First-principles data

AlAuSe2 (Ibam) by r2SCAN and r2SCAN+rVV10 → ε_s 8.2
CuLa4LiO8 (Cmmm) by r²SCAN → ε_s 40.6
F4O2Rb2S (I4/mmm) by r²SCAN → ε_s 5.5
ordered In0.75Al0.25As (P-43m) by r2SCAN and r2SCAN+rVV10 → ε_s 13.6
CdCu2HfSe2Te2 (Fmm2), biaxially strained by -0.5% in the (001) plane by GGA-PBEsol (remark: doubtful) → ε_s 13.7
ReO3-type iron trifluoride (Pm-3m) by r2SCAN+U and HSE06 → ε_s 8.0
Ga2Al2P3Sb (Cm) by GGA-PBEsol (remark: doubtful) → ε_s 12.9
GaLiS4Zn2 (I-42m), at p = 15 GPa by GGA-PBEsol → ε_s 7.6
Ba2H6MnO6 (P2_1/c) by r2SCAN+U, with HSE06's ε∞ → ε_s 14.1
ordered Ba0.5Sr1.5Sn (Pmc2_1) by r²SCAN → ε_s 25.7
LuO8V2Y (I-4m2) by GGA-PBEsol → ε_s 11.9
O3SrZn2 (Cmc2_1) by r²SCAN → ε_s 9.7